Computed values

Hg1 Se1 Sn1 [No. 156] was studied in r2SCAN, where its cell volume V equals 86.91 Å³ and its number of formula units Z equals 1.